{"compound": "Li4CoPtO6", "space_group": "C2", "method": "r2SCAN+U shifted to the HSE06 gap", "RI (long-wavelength limit)": 2.43, "electronic contribution to the dielectric constant": 5.89, "real part of the complex refractive index at 589 nm": 2.71, "zero-frequency electronic birefringence Δn(0)": 0.251, "589 nm birefringence": 0.351, "direct absorption edge (α = 1 μm⁻¹) [eV]": 2.42}
{"compound": "NdFe12B6", "space_group": "R-3m", "method": "DFT-r2SCAN", "5d-projected electron count per Nd site in the occupied bands": 2.3, "Nd 5d-band center vs. E_F (occupied states) [eV]": -2.88, "3d-projected electron count per Fe site in the occupied bands": 6.7, "Fe 3d-band center vs. E_F (occupied states) [eV]": -2.88, "2p-projected electron count per B site in the occupied bands": 2.8, "B 2p-band center vs. E_F (occupied states) [eV]": -4.16}
{"compound": "Li3SbO4", "space_group": "I4/mmm", "method": "vdW-DF2", "E_form [eV per atom]": -1.92}
{"compound": "Si2Te", "space_group": "Cmcm", "system": "300 K", "method": "r2SCAN+rVV10", "phonon thermal conductivity (κ_ph) [W/m-K]": 14, "κ_L (isotopically pure) [W/m-K]": 15, "lattice thermal conductivity κ_L for 100 nm grains [W/m-K]": 9.5, "phononic thermal diffusivity [mm²/s]": 10, "volumetric heat capacity at constant volume [MJ/(m³ K)]": 1.38, "mode-heat-capacity-weighted average anharmonic linewidth as a percentage of frequency": 0.76}
{"compound": "akimotoite (MgSiO3)", "space_group": "R-3", "system": "interstitial Mg", "method": "DFT-HSE06", "remark": "further charges may be stable", "ε(+/2+) − E_v [eV]": 6.96, "E_c − ε(+/2+) [eV]": 1.17}
{"compound": "CaHgF6", "space_group": "R-3", "method": "DFT-r2SCAN", "mean atomic volume [Å^3/atom]": 15.4}
{"compound": "Rh2HfGa", "space_group": "P4/mmm", "method": "DFT-r2SCAN", "reflectance at a wavelength of 450 nm [%]": 51, "reflectance at a wavelength of 550 nm [%]": 47, "reflectance at a wavelength of 633 nm [%]": 49, "reflectance at a wavelength of 650 nm [%]": 48}
{"compound": "Cs2TlTaO4", "space_group": "Imm2", "method": "DFT-r2SCAN", "remark": "has imaginary modes; without LO-TO splitting", "top zone-centre optical mode [cm⁻¹]": 853}
{"compound": "cubic ZnSe (110) covered by hexagonal HfB2 (10-11)", "method": "r2SCAN+rVV10", "shortest interatomic distance across the interface [Å]": 2.05, "interface dipole barrier [eV]": 0.352}
{"compound": "C2H13B11KNO", "space_group": "C2/m", "method": "DFT-HSE06", "theoretical band gap E_g [eV]": 6.08}
{"compound": "Ni6SnSb", "space_group": "P-3m1", "system": "SL with (m, n) = (2, 2)", "method": "DFT-PBEsol", "electronic DOS in a window of about ±0.4 eV centered on the Fermi energy [states/eV per atom]": 0.776}
{"compound": "Cs4RbAu2H", "space_group": "C2/m", "method": "DFT-r2SCAN", "mean atomic volume [Å^3/atom]": 50.4}
{"compound": "TiP2O6F2", "space_group": "P-3m1", "system": "p-type conduction", "method": "HSE06 with spin–orbit coupling", "thermopower S with 1e+18 carriers/cm³ at 600 K [uV/K]": 700, "thermopower S with 1e+19 carriers/cm³ at 600 K [uV/K]": 501, "thermopower S with 1e+20 carriers/cm³ at 600 K [uV/K]": 303, "thermopower S with 1e+21 carriers/cm³ at 600 K [uV/K]": 110}
{"compound": "Sc3Co2", "space_group": "C2/m", "method": "DFT-r2SCAN", "ρλ product along the least favorable axis [×10⁻¹⁶ Ω m²]": 48.9}
{"compound": "Ba2SrZn3", "space_group": "P4/mmm", "method": "DFT-r2SCAN", "remark": "metallic, and in good metals electrons carry most of the heat", "K/μ": 1.47, "speed of longitudinal sound waves [km/s]": 3.14, "shear wave velocity [km/s]": 1.88, "v_m [km/s]": 2.08, "Debye temperature [K]": 195, "lower limit of lattice thermal conductivity [W/m-K]": 0.38}
{"compound": "SrHo2S4(1 0 0) slab", "space_group": "Pnma", "system": "top layer Sr, then S, from the bulk band edges", "method": "DFT-HSE06", "remark": "4f levels left out", "CBM depth below vacuum [eV]": 2.51}
{"compound": "TiIr2O5", "space_group": "Cc", "method": "HSEsol", "theoretical band gap E_g [eV]": 2.04}
{"compound": "wolframite-type ScNbO4", "space_group": "P2/c", "method": "DFT-r2SCAN", "modulus of elasticity in shear [GPa]": 69, "E [GPa]": 184}
{"compound": "V12Rh3Si", "space_group": "Pmmm", "method": "DFT-r2SCAN", "hyperbolic window width [eV]": 0.00, "interband ε_2 averaged over 800–2500 nm": 74}
{"compound": "Nb2Pd9Bi", "space_group": "P4/mmm", "system": "neutral Pd-on-Nb antisite defect (PdNb), pure-element reservoirs, 24-atom supercell", "method": "DFT-r2SCAN", "E_f [eV]": 0.45}
{"compound": "BaSrGe", "space_group": "Pnma", "system": "conduction electrons", "method": "HSE06 with spin–orbit coupling", "thermopower S with 1e+18 carriers/cm³ at 300 K [uV/K]": -308, "thermopower S with 1e+19 carriers/cm³ at 300 K [uV/K]": -134, "thermopower S with 1e+20 carriers/cm³ at 300 K [uV/K]": -43}
{"compound": "CsMgNiCl6", "space_group": "C2", "method": "r2SCAN+U+rVV10", "electron band mass [m_0]": 6.40}
{"compound": "MgGa2SnN4", "space_group": "Pmm2", "system": "ε = -3.6% along [010], all other strain components zero", "method": "DD-RSH-CAM", "theoretical minimum direct energy gap [eV]": 2.189}
{"compound": "Cd3Hg3Se2Te4", "space_group": "Cm", "method": "DFT-r2SCAN", "mean atomic volume [Å^3/atom]": 33.2}
{"compound": "Mn2MoF7(0 1 0) slab", "space_group": "C2", "method": "r2SCAN+U", "remark": "may be polar", "surface energy γ [J m-2]": 0.71}
{"compound": "half-Heusler MgCuSn", "method": "DFT-r2SCAN", "modulus of elasticity in shear [GPa]": 39.3, "E [GPa]": 100, "Poisson coefficient": 0.27, "ρ [g/cm³]": 5.82, "bulk modulus B [GPa]": 73.5, "A_U": 0.01}
{"compound": "CdBeSSe", "space_group": "Pmn2_1", "method": "DFT-r2SCAN", "a [Å]": 3.852, "lattice parameter b [Å]": 6.859, "lattice parameter c [Å]": 6.320, "ρ [g/cm³]": 4.623, "⟨d_NN⟩ [Å]": 2.239, "mean Be–neighbor distance (4 nearest neighbors) [Å]": 2.249}
{"compound": "NaMg4Sn2", "space_group": "P42/mnm", "method": "DFT-r2SCAN", "mean atomic volume [Å^3/atom]": 25.9}
{"compound": "cubic La (111) covered by L10 NbIr (101)", "method": "r2SCAN+rVV10", "work of separation [J m-2]": 3.17, "shortest interatomic distance across the interface [Å]": 2.64, "contact potential difference V_CPD [eV]": 1.02}
{"compound": "NiMnO2(OH)", "space_group": "Cmc2_1", "system": "600 K", "method": "r2SCAN+U", "a-axis phonon thermal conductivity κ_ph [W/m-K]": 16, "lattice thermal conductivity κ_l in the b direction [W/m-K]": 5.5, "c-axis phonon thermal conductivity k_ph [W/m-K]": 6.1}
{"compound": "AuGeSb", "space_group": "P213", "system": "on the lattice of AuSnSb", "method": "DFT-HSE06", "remark": "without LO-TO splitting", "top zone-centre optical mode [cm⁻¹]": 169}
{"compound": "Rb2NaLiS2", "space_group": "P-4m2", "method": "DFT-PBEsol", "lowest optical phonon frequency at Γ (imaginary shown as negative) [cm⁻¹]": 64.92, "average high-frequency dielectric constant": 3.755, "mean long-wavelength refractive index": 1.938, "double refraction (n_e − n_o)": -0.012}